Calculated properties

KCuScCl6 (C2) by r2SCAN+rVV10 → CBM effective mass 8.70 mₑ
Na2(SH)(SeH) (Pmc2_1) by r2SCAN → CBM effective mass 0.43 mₑ
RbLuBeF6 (P21/m) by r2SCAN → CBM effective mass 0.57 mₑ
chalcopyrite-type CuPN2 by HSE06 → CBM effective mass 0.38 mₑ
RaMnSbF (P4/nmm) by r2SCAN+rVV10 → CBM effective mass 2.00 mₑ
BaBi2Al2O7 (R32) by PBEsol → CBM effective mass 0.86 mₑ
Cd2Al2Se3Te2 (P-3m1) by rVV10 → CBM effective mass 0.10 mₑ
Cs2H2S (C2/c) by mTASK → CBM effective mass 0.92 mₑ
Na2Li2MnO4 (C2/m) by r2SCAN+U → CBM effective mass 2.90 mₑ
C9H10N4O3 (P-1) by r2SCAN+rVV10 → CBM effective mass 4.30 mₑ
AgAlSe2 (P4_2/m) by r2SCAN+rVV10 → CBM effective mass 0.63 mₑ
Li2GeSe3 (Cc) by PBEsol (remark: doubtful) → CBM effective mass 0.35 mₑ